Task: estimate the r²SCAN+SOC result for electrons in SrLa4ON4 (I4/m) (remark: The undoped crystal's own electrons and holes change the coefficient by 10 μV/K or more up to 10¹⁸ per cm³ at 600 K and up to 10¹⁹ at 900 K, and the second set's often at heavier doping and lower temperature too. Those values hang on the gap, and on giving electrons and holes the same relaxation time. r2SCAN usually makes a gap too narrow. HSE06 gives these bands a gap of 1.31 eV).
Answer: Seebeck coefficient at 300 K and a carrier concentration of 1e+18 cm⁻³ -506 uV/K, Seebeck coefficient at 300 K and a carrier concentration of 1e+19 cm⁻³ -311 uV/K, Seebeck coefficient at 300 K and a carrier concentration of 1e+20 cm⁻³ -139 uV/K and Seebeck coefficient at 300 K and a carrier concentration of 1e+21 cm⁻³ -36 uV/K

Task: estimate the HSE06+SOC result for electron carriers in CaYCuSe2S (Cmcm).
Answer: Seebeck coefficient at 300 K and a carrier concentration of 1e+18 cm⁻³ -437 uV/K, Seebeck coefficient at 300 K and a carrier concentration of 1e+19 cm⁻³ -244 uV/K and Seebeck coefficient at 300 K and a carrier concentration of 1e+20 cm⁻³ -87 uV/K

Task: estimate the r²SCAN+SOC result for free holes in LaAg5F8 (I-4m2) (remark: The undoped crystal's own electrons and holes change the coefficient by 10 μV/K or more up to 10¹⁹ per cm³ at 900 K, and the second set's often at heavier doping and lower temperature too. Those values hang on the gap, and on giving electrons and holes the same relaxation time. r2SCAN usually makes a gap too narrow. HSE06 gives these bands a gap of 2.62 eV; The holes are so heavy that they may hop rather than move in bands, which the calculation assumes).
Answer: Seebeck coefficient at 300 K and a carrier concentration of 1e+18 cm⁻³ 769 uV/K, Seebeck coefficient at 300 K and a carrier concentration of 1e+19 cm⁻³ 570 uV/K, Seebeck coefficient at 300 K and a carrier concentration of 1e+20 cm⁻³ 372 uV/K and Seebeck coefficient at 300 K and a carrier concentration of 1e+21 cm⁻³ 172 uV/K

Task: estimate the HSE06+SOC result for free holes in Ba3MoO6 (P2_1/c) (remark: The holes are so heavy that they may hop rather than move in bands, which the calculation assumes).
Answer: Seebeck coefficient at 300 K and a carrier concentration of 1e+18 cm⁻³ 749 uV/K, Seebeck coefficient at 300 K and a carrier concentration of 1e+19 cm⁻³ 551 uV/K, Seebeck coefficient at 300 K and a carrier concentration of 1e+20 cm⁻³ 353 uV/K and Seebeck coefficient at 300 K and a carrier concentration of 1e+21 cm⁻³ 160 uV/K

Task: estimate the HSE06+SOC result for free holes in Rb2PtF6 (rubidium hexafluoroplatinate(IV)) (P-3m1) (remark: The holes are so heavy that they may hop rather than move in bands, which the calculation assumes).
Answer: Seebeck coefficient at 300 K and a carrier concentration of 1e+18 cm⁻³ 842 uV/K, Seebeck coefficient at 300 K and a carrier concentration of 1e+19 cm⁻³ 643 uV/K, Seebeck coefficient at 300 K and a carrier concentration of 1e+20 cm⁻³ 444 uV/K and Seebeck coefficient at 300 K and a carrier concentration of 1e+21 cm⁻³ 241 uV/K

Q: What does HSE06+SOC give for electron carriers in ZnPdTeO6 (P-31c)?
A: The Seebeck coefficient at 300 K and a carrier concentration of 1e+18 cm⁻³ is -667 uV/K, the Seebeck coefficient at 300 K and a carrier concentration of 1e+19 cm⁻³ is -469 uV/K, the Seebeck coefficient at 300 K and a carrier concentration of 1e+20 cm⁻³ is -275 uV/K and the Seebeck coefficient at 300 K and a carrier concentration of 1e+21 cm⁻³ is -107 uV/K.

Q: What does r²SCAN+SOC give for free holes in Na3AgS2 (Ibam)?
A: The Seebeck coefficient at 300 K and a carrier concentration of 1e+18 cm⁻³ is 636 uV/K, the Seebeck coefficient at 300 K and a carrier concentration of 1e+19 cm⁻³ is 439 uV/K, the Seebeck coefficient at 300 K and a carrier concentration of 1e+20 cm⁻³ is 248 uV/K and the Seebeck coefficient at 300 K and a carrier concentration of 1e+21 cm⁻³ is 94 uV/K.

Task: estimate the r²SCAN+SOC result for electron carriers in Ga2SnSe4 (Cccm).
Answer: Seebeck coefficient at 300 K and a carrier concentration of 1e+18 cm⁻³ -498 uV/K, Seebeck coefficient at 300 K and a carrier concentration of 1e+19 cm⁻³ -307 uV/K, Seebeck coefficient at 300 K and a carrier concentration of 1e+20 cm⁻³ -146 uV/K and Seebeck coefficient at 300 K and a carrier concentration of 1e+21 cm⁻³ -46 uV/K

Q: What does HSE06+SOC give for free holes in SrSnSe2 (Cm)?
A: The Seebeck coefficient at 300 K and a carrier concentration of 1e+18 cm⁻³ is 308 uV/K, the Seebeck coefficient at 300 K and a carrier concentration of 1e+19 cm⁻³ is 132 uV/K and the Seebeck coefficient at 300 K and a carrier concentration of 1e+20 cm⁻³ is 45 uV/K.

Q: What does HSE06+SOC give for free holes in Sr3(BO3)As (P6_3/mmc)?
A: The Seebeck coefficient at 300 K and a carrier concentration of 1e+18 cm⁻³ is 689 uV/K, the Seebeck coefficient at 300 K and a carrier concentration of 1e+19 cm⁻³ is 491 uV/K, the Seebeck coefficient at 300 K and a carrier concentration of 1e+20 cm⁻³ is 292 uV/K and the Seebeck coefficient at 300 K and a carrier concentration of 1e+21 cm⁻³ is 92 uV/K.

Q: What does HSE06+SOC give for free holes in Sr6CaZr(BO3)6 (R-3) (remark: The holes are so heavy that they may hop rather than move in bands, which the calculation assumes)?
A: The Seebeck coefficient at 300 K and a carrier concentration of 1e+18 cm⁻³ is 766 uV/K, the Seebeck coefficient at 300 K and a carrier concentration of 1e+19 cm⁻³ is 568 uV/K, the Seebeck coefficient at 300 K and a carrier concentration of 1e+20 cm⁻³ is 368 uV/K and the Seebeck coefficient at 300 K and a carrier concentration of 1e+21 cm⁻³ is 164 uV/K.

Q: What does r²SCAN+SOC give for free holes in BS2F3 (C2/c)?
A: The Seebeck coefficient at 300 K and a carrier concentration of 1e+18 cm⁻³ is 682 uV/K, the Seebeck coefficient at 300 K and a carrier concentration of 1e+19 cm⁻³ is 484 uV/K, the Seebeck coefficient at 300 K and a carrier concentration of 1e+20 cm⁻³ is 289 uV/K and the Seebeck coefficient at 300 K and a carrier concentration of 1e+21 cm⁻³ is 109 uV/K.

Q: What does r²SCAN+SOC give for electron carriers in K2PtTe2 (Immm) (remark: The undoped crystal's own electrons and holes change the coefficient by 10 μV/K or more up to 10¹⁸ per cm³ at 900 K, and the second set's often at heavier doping and lower temperature too. Those values hang on the gap, and on giving electrons and holes the same relaxation time. r2SCAN usually makes a gap too narrow. HSE06 gives these bands a gap of 1.39 eV)?
A: The Seebeck coefficient at 300 K and a carrier concentration of 1e+18 cm⁻³ is -581 uV/K, the Seebeck coefficient at 300 K and a carrier concentration of 1e+19 cm⁻³ is -383 uV/K, the Seebeck coefficient at 300 K and a carrier concentration of 1e+20 cm⁻³ is -188 uV/K and the Seebeck coefficient at 300 K and a carrier concentration of 1e+21 cm⁻³ is -36 uV/K.

Task: estimate the HSE06+SOC result for holes in In2Se2S (C2/m).
Answer: Seebeck coefficient at 300 K and a carrier concentration of 1e+18 cm⁻³ 655 uV/K, Seebeck coefficient at 300 K and a carrier concentration of 1e+19 cm⁻³ 457 uV/K, Seebeck coefficient at 300 K and a carrier concentration of 1e+20 cm⁻³ 261 uV/K and Seebeck coefficient at 300 K and a carrier concentration of 1e+21 cm⁻³ 79 uV/K

Q: What does HSE06+SOC give for electron carriers in Ba2OSe (P4/nmm)?
A: The Seebeck coefficient at 300 K and a carrier concentration of 1e+18 cm⁻³ is -405 uV/K, the Seebeck coefficient at 300 K and a carrier concentration of 1e+19 cm⁻³ is -214 uV/K and the Seebeck coefficient at 300 K and a carrier concentration of 1e+20 cm⁻³ is -70 uV/K.

Q: What does HSE06+SOC give for electron carriers in Al2SnO(BO3)2 (R32)?
A: The Seebeck coefficient at 300 K and a carrier concentration of 1e+18 cm⁻³ is -682 uV/K, the Seebeck coefficient at 300 K and a carrier concentration of 1e+19 cm⁻³ is -484 uV/K, the Seebeck coefficient at 300 K and a carrier concentration of 1e+20 cm⁻³ is -289 uV/K and the Seebeck coefficient at 300 K and a carrier concentration of 1e+21 cm⁻³ is -116 uV/K.